{"compound": "Tl2ZnGeTe4", "space_group": "#121", "method": "HSE06", "calculated E_gap [eV]": 0.70}
{"compound": "Cu2TiGa", "space_group": "#225", "method": "r2SCANh", "calculated E_gap [eV]": 0.00}
{"compound": "K2NiO2", "space_group": "#65", "system": "without spin polarization", "method": "r2SCAN+rVV10", "calculated E_gap [eV]": 1.41}
{"compound": "Li7Si2O6(AsO4)", "space_group": "#4", "method": "HSE06", "calculated E_gap [eV]": 6.68}